{"formula": "ScTiCu4Al2", "sg": "P4/mmm", "xc": "optB88-vdW", "unit cell volume [Å³]": 113.8, "number of atoms in the cell": 8}
{"formula": "orthorhombic PuCdO4", "sg": "Cmmm", "xc": "r2SCAN", "unit cell volume (Z = 2) [Å³]": 167.5, "volume per atom [Å³]": 13.96}
{"formula": "monoclinic Sn5BF13", "sg": "P21/c", "xc": "r²SCAN+rVV10", "unit cell volume [Å³]": 1221, "number of atoms in the cell": 76}
{"formula": "trigonal CdMgSSe", "sg": "P3m1", "xc": "PBE", "unit cell volume [Å³]": 105.7, "number of formula units Z": 1}
{"formula": "rutile WO2", "sg": "P42/mnm", "xc": "r2SCAN", "unit cell volume [Å³]": 66.00, "number of atoms in the cell": 6}
{"formula": "hexagonal Ni3N", "sg": "P6322", "xc": "SevenNet-l3i5 (machine-learned potential)", "unit cell volume (Z = 2) [Å³]": 78.57}
{"formula": "rhombohedral Al3Ga4N7", "sg": "R3m", "xc": "r2SCAN", "unit cell volume (hexagonal axes, Z = 3) [Å³]": 460.7}
{"formula": "Ti3AlCu12", "sg": "Fmm2", "xc": "PBEsol", "unit cell volume [Å³]": 785.1, "number of formula units Z": 4}
{"formula": "cubic perovskite CdCsCl3", "xc": "r²SCAN+rVV10", "unit cell volume [Å³]": 142.8, "number of atoms in the cell": 5}
{"formula": "trigonal In2B2PSb3", "sg": "P3m1", "xc": "PBEsol", "unit cell volume [Å³]": 186.4, "number of atoms in the cell": 8}
{"formula": "rhombohedral Zn3Be2Se5", "sg": "R3m", "xc": "PET-MAD-S 1.6+D3(BJ) (machine-learned potential)", "unit cell volume (hexagonal axes, 30 atoms) [Å³]": 604.6, "volume per atom [Å³]": 20.15}
{"formula": "tetragonal Ag3Pd", "sg": "I4/mmm", "xc": "r²SCAN+SOC", "unit cell volume (Z = 2) [Å³]": 132.8}
{"formula": "TaNb2C3", "sg": "P-3m1", "xc": "r2SCAN", "unit cell volume [Å³]": 67.24, "number of formula units Z": 1}
{"formula": "orthorhombic CsP", "sg": "P212121", "xc": "r²SCAN+rVV10", "unit cell volume [Å³]": 544.5, "number of atoms in the cell": 16}
{"formula": "hexagonal Zr2SbP", "sg": "P63/mmc", "xc": "SCAN+rVV10", "unit cell volume [Å³]": 167.5, "number of atoms in the cell": 8}
{"formula": "1T''-VTe2", "xc": "r²SCAN+rVV10", "unit cell volume (Z = 6) [Å³]": 469.1, "volume per atom [Å³]": 26.06}